- monoclinic Li2GeSe3 [Cc]: PBEsol theoretical VBM–CBM gap 1.69 eV
- rhombohedral Rb4MnBr6 [R-3c]: HSE06 theoretical minimum direct energy gap 4.93 eV
- orthorhombic LaPt2Ge [Pnma], (100) slab, 7.6 Å slab: HISS (remark: doubtful: it includes the strain energy of another functional's geometry) surface energy per unit area 1.48 J/m²
- Hf3Ti7Ga3Sb3 [P-62m], As substituting for Sb, 1 in 6: PBEsol electronic DOS in a window of about ±0.4 eV centered on the Fermi energy 0.740 states/eV per atom